At the r2SCAN level, Mg₃ScAlN₄ [P6₃mc, no. 186] shows a conventional cell volume of 221.8 Å³ and a number of formula units Z of 2.

At the r²SCAN+U+rVV10 level, NaMnCl3 [R-3] shows a conventional cell volume (hexagonal axes) of 686.7 Å³, a number of formula units Z of 6 and a volume per atom of 22.89 Å³.

According to r2SCAN, pyrochlore Bi2Sn2O7 [Fd-3m] has a conventional cell volume (Z = 8) of 1199 Å³.

At the r2SCAN level, MgHgSeS [P3m1, no. 156] shows a conventional cell volume of 104.1 Å³ and a number of formula units Z of 1.

According to HSE06, Mg₂ZnS₃ [I-4m2, no. 119] has a conventional cell volume of 261.1 Å³ and a number of formula units Z of 2.

At the PBEsol level, HfGeSiN₄ [I2₁2₁2₁, no. 24] shows a conventional cell volume of 310.1 Å³ and a number of atoms in the cell of 28.

According to r²SCAN+rVV10, β-LiRhO₂ has a conventional cell volume of 602.2 Å³ and a number of formula units Z of 16.

At the PBEsol level, Ir₂CuAl [P4mm, no. 99] shows a conventional cell volume of 52.47 Å³, a number of formula units Z of 1 and a volume per atom of 13.12 Å³.

According to EAM (force field), B19′ PdTi (remark: doubtful) has a conventional cell volume of 66.58 Å³, a number of formula units Z of 2 and a volume per atom of 16.64 Å³.

According to r²SCAN+rVV10, Rb₅InI₆ [C2/m, no. 12] has a conventional cell volume of 1138 Å³ and a number of atoms in the cell of 24.

According to LDA, Ga₄TeSe₂S [P3m1, no. 156] has a conventional cell volume of 192.2 Å³, a number of formula units Z of 1 and a volume per atom of 24.03 Å³.

According to r2SCAN, Ca₂PtGeP₄ [P-1, no. 2] has a conventional cell volume (32 atoms) of 678.4 Å³.

According to r2SCAN, PtSi₃P₂ [P1, no. 1] has a conventional cell volume of 205.8 Å³ and a number of formula units Z of 2.

According to r2SCAN, Ba₃AsPS₈ [P3m1, no. 156] has a conventional cell volume (13 atoms) of 344.1 Å³ and a volume per atom of 26.47 Å³.

According to r2SCAN, La₂Pd₅Ga₃ [Ibam, no. 72] has a conventional cell volume (40 atoms) of 774.8 Å³.

According to r2SCAN, V4Fe4Bi3Sb [P-43m] has a conventional cell volume of 200.8 Å³ and a number of formula units Z of 1.

At the MACE-MPA-0 (machine-learned potential) level, In₄AuSb₅ [Imm2, no. 44] shows a conventional cell volume (Z = 2) of 695.0 Å³.

At the SevenNet-l3i5+D3(BJ) (machine-learned potential) level, K₄NaCl₅ [C2/m, no. 12] shows a conventional cell volume of 574.2 Å³ and a number of formula units Z of 2.

According to PBEsol, Ag₂CuRu₂ [I4/mmm, no. 139] has a conventional cell volume (Z = 2) of 143.7 Å³.

According to PBEsol, Mg₃Zr₂ [R-3m, no. 166] has a conventional cell volume (hexagonal axes) of 339.7 Å³, a number of formula units Z of 3 and a volume per atom of 22.65 Å³.

At the PBEsol level, ordered TaW₀.₈Mo₀.₂ [P4/mmm, no. 123] shows a conventional cell volume of 164.6 Å³, a number of atoms in the cell of 10 and a volume per atom of 16.46 Å³.

According to PBEsol, SiC [Ama2] has a conventional cell volume of 177.8 Å³ and a number of formula units Z of 8.

At the PET-OMat-S (machine-learned potential) level, Mo₈C₃P [P422, no. 89] shows a conventional cell volume (Z = 1) of 149.3 Å³.

According to r²SCAN+rVV10, C₂₂H₄₀N₆NiO₂ [P-1, no. 2] has a conventional cell volume of 548.8 Å³ and a number of atoms in the cell of 71.